PBEsol run on Cs2GeF2Cl4 (I4/mmm) finished: static permittivity = 6.7
r2SCAN and r2SCAN+rVV10 run on Sb3AsS6 (Pmc2_1) finished: static permittivity = 79.3
r2SCAN run on YP5 (P2_1/m) finished: static permittivity = 13.4
PBEsol run on InNbO4 (Pnc2) finished: static permittivity = 20.8
r2SCAN run on La2AgGaS5 (Cmc2_1) finished: static permittivity = 18.9
r2SCAN run on RbCaH3 (Pm-3m) finished: static permittivity = 9.7
r2SCAN run on Ag3Ge5P6 (I-43m) finished: static permittivity = 18.1
r2SCAN+D3(BJ)-ATM run on BaSrMgAs2 (Cmc21) finished: static permittivity = 14.9
r2SCAN run on Sr2AuBiO6 (C2/m), -0.8% biaxial strain in the (010) plane finished: static permittivity = 15.5
r2SCAN run on CdSe (R3m) (remark: doubtful) finished: static permittivity = 10.0 [lab value: CdSe (wurtzite, P63mc): static permittivity 10.6 (300 K)]
r2SCAN run on PbBAsO5 (P3_1) finished: static permittivity = 17.6
PBEsol run on Ti2Ge3C5 (R3m) finished: static permittivity = 17.7